Formula  Space group  System  lab value  Functional  Remark  Result
tetragonal Ca₂Pd₃AgSn₄  P4̄m2  -  -  DFT (r2SCAN)  -  Poisson's coefficient ν 0.42; density 7.18 g cm⁻³; bulk modulus 78.1 GPa
film of Co₂Si on CdSe(0001)  -  -  -  DFT (r2SCAN)  -  γ_int 1.35 J/m^2
orthorhombic TiNb₂Mo  Immm  -  -  DFT (r2SCAN)  -  C11 273 GPa; C12 124 GPa; C13 126 GPa; C22 230 GPa; C23 148 GPa; C33 258 GPa
tetragonal YPt₂O₄  I4₁/a  -  -  DFT (r2SCAN)  -  density 10.71 g cm⁻³; E_compound − E_competing phases 18 meV atom⁻¹; cohesive energy per atom 5.65 eV atom⁻¹; N(E_F) 0.28 per eV per atom
KPrS2  R-3m  -  -  GW (G₀W₀@r²SCAN)  4f levels left out  theoretical energy band gap 3.91 eV
In2GaTe2Se  I4mm  (100) surface, 4.2 Å film  -  hybrid DFT (HSE06)  -  density of states within about 0.2 eV of the Fermi energy 0.381 states/eV per atom
rutile (TiO₂)  -  -  cohesive energy = 6.5805 eV per atom (rutile, 0 K)  DFT (r2SCAN)  -  binding energy per atom relative to free atoms 6.77 eV atom⁻¹
BaRhZnIn2  P4/mmm  -  -  DFT (r2SCAN)  -  occupation n_5s per In atom 1.4; normalized first moment of the occupied In 5s projected density of states about E_F -5.62 eV; occupation n_5p per In atom 2.4; normalized first moment of the occupied In 5p projected density of states about E_F -2.38 eV
BaNi2Pb2O7  I4/mmm  -  -  hybrid DFT (HSE06)  not the ground state  compression modulus 138 GPa
tetragonal MgNiIn₄  I4/mcm  -  -  DFT (r2SCAN)  -  (ρλ)_max (worst transport axis) 19.4 ×10⁻¹⁶ Ω m²
orthorhombic V₃Cu  Cmmm  -  -  DFT (r2SCAN)  -  lowest zone-center optical phonon frequency (negative if imaginary) 97.08 cm⁻¹
hexagonal YbPtSn  P6̄2m  -  -  DFT (r2SCAN)  -  absorption cross section per unit volume of a small sphere in water from 400 to 700 nm 17 μm²/μm³; absorption cross section per unit volume of a small sphere in water from 700 to 1350 nm 6.9 μm²/μm³
tetragonal La₂AgAu₃In₄  P4̄m2  -  -  DFT (r2SCAN)  -  unscreened Drude plasma frequency ħω_p 4.74 eV; lowest of the three principal unscreened plasma energies 4.29 eV; energy of the lowest-lying plasmon 10.56 eV; plasmonic quality factor −ε_1/ε_2 at 633 nm 0.42; opaque-surface solar absorptance α_sol 40 %; visible light transmittance of a 10 nm film 34 %
Ba3Ca3Mn2N8  P212121  -  -  DFT (r2SCAN)  -  net magnetization 0.12 μB/atom
TaPtSi  P21/m  -  -  hybrid DFT (HSE06)  -  compression modulus 215 GPa
C16H14N2O4S  P21  -  -  r²SCAN+rVV10  -  ΔE_f -0.19 eV atom⁻¹